Simulation summary

r2SCAN predicts that La<sub>4</sub>Pt<sub>2</sub>Ag<sub>5</sub> in P2/m, no. 10 has a ΔE<sub>hull</sub> of 73 meV per atom, a cohesive energy of 4.34 eV per atom, a density of states at the Fermi level of 0.64 per eV per atom, a bare linear specific-heat coefficient γ<sub>b</sub> of 16.5 mJ/(mol K²), a calculated density of 8.93 g/cm³ and a ΔE<sub>f</sub> with SOC of -0.559 eV per atom.